Calculations on BaMg3TiN4 [Cm] with GW (G0W0 from r²SCAN) yield a calculated band gap of 3.55 eV.
With HSE06, we obtain for Na2HF [R-3m] a calculated band gap of 4.78 eV.
Calculations on Mg14GaSb [Amm2] with r2SCAN yield a calculated band gap of 0.00 eV.
Calculations on NiPbH6 [R-3m] with HSE06 yield a calculated band gap of 3.14 eV.
Calculations on RbIrS2 [R3m] with HSE06 yield a calculated band gap of 2.32 eV.
With r²SCANh, we obtain for Zn16Si8O31S [P1] a calculated band gap of 3.45 eV.
Calculations on Ag2SnCl6 [R-3] (biaxially strained by -3% in the (0001) plane) with DD-PBE0 yield a calculated band gap of 3.90 eV.
Calculations on Hg3Zn5S5Se3 [P3m1] (+1% biaxial strain in the (0001) plane) with HSE12 yield a calculated band gap of 1.06 eV.
Calculations on Rb4H2IBr [P2/m] with r²SCAN+rVV10 yield a calculated band gap of 3.67 eV.
Calculations on InAl3BN5 [R3m] with r2SCAN yield a calculated band gap of 1.63 eV.
Calculations on Pb4ZnTiNb2O12 [Pm] with G0W0 with spin-orbit coupling yield a calculated band gap of 3.25 eV.
Calculations on Ag3BiSe4 [Cm] with HSE06 yield a calculated band gap of 0.22 eV.
Calculations on Y2PtAu [Amm2] with r2SCAN yield a calculated band gap of 0.00 eV.
Calculations on Ba3Rh(CN)3 [P63/m] with G0W0 with spin-orbit coupling yield a calculated band gap of 1.29 eV.
Calculations on the (110) surface of WO2 [Fm-3m] (13.8 Å film) with vdW-DF3-opt2 yield a calculated band gap of 0.00 eV.
Calculations on zinc dihydroxide [P2_12_12_1] with r2SCAN yield a calculated band gap of 3.51 eV.